Simulation summary

## mullite-type Bi2Al4O9
r2SCAN results
magnetic moment: 0.00 μB/formula unit

## Nb5Si3 (space group I4/mcm)
r2SCAN+rVV10 results
net moment: 0.00 μB/formula unit

## CrIr3 (space group Pm-3m)
LDA results
total magnetization: 1.06 μB per formula unit

## Er2O2(CN2) (space group P-3m1)
r2SCAN results
remark: 4f moments left out
magnetic moment: 0.00 μB/formula unit

## Mg2Co3In (space group Cmmm)
PBEsol results
remark: another spin order may be lower
magnetic moment per formula unit: 0.75 μB

## tetragonal LiInO2
HSE06+D3 results
total magnetic moment per formula unit: 0.00 μB

## Li2MgSiSe4 (space group I-4)
HSE06 results
net moment per formula unit: 0.00 μB

## CdCoNiIn (space group F-43m)
HSE06 results
remark: not the ground state
total spin moment: 1.77 μB per formula unit